Simulation summary

zinc-blende Ge0.5Si0.5 (space group #216) was studied in r2SCAN, where its binding energy Eb of the Frohlich hole polaron equals 0.0 meV and its binding energy Eb of the Frohlich electron polaron equals 0.0 meV.
rutile GeO2 (space group P42/mnm) was studied in r2SCAN, where its binding energy Eb of the Frohlich hole polaron equals 216 meV and its binding energy Eb of the Frohlich electron polaron equals 96 meV.
Within r2SCAN, BaNiO2 (space group Cmcm) is found to have a binding energy Eb of the Frohlich hole polaron of 150 meV and a binding energy Eb of the Frohlich electron polaron of 122 meV.
takedaite (Ca3(BO3)2) was studied in r2SCAN, where its binding energy Eb of the Frohlich hole polaron equals 324 meV and its binding energy Eb of the Frohlich electron polaron equals 164 meV.
rhombohedral Na2BeGeCl6 (space group #146) was studied in r2SCAN, where its binding energy Eb of the Frohlich hole polaron equals 320 meV and its binding energy Eb of the Frohlich electron polaron equals 158 meV.
Within r2SCAN, orthorhombic Ag2CdGeS4 (space group #33) is found to have a binding energy Eb of the Frohlich hole polaron of 37 meV and a binding energy Eb of the Frohlich electron polaron of 14 meV.